Calculated properties

Q: What does r2SCAN meta-GGA give for fergusonite NbNdO₄?
A: The electronic contribution to the dielectric constant is 4.40, the minimum optical phonon frequency at q = 0 is 107 cm^-1, the highest phonon frequency at Γ with the non-analytical term correction is 837 cm^-1 and the mean wavenumber of the polar vibrational modes is 139 cm^-1.

Task: estimate the HSE06 hybrid DFT result for ZnLiNaTe₂ (space group I4̄m2).
Answer: calculated bandgap energy 2.04 eV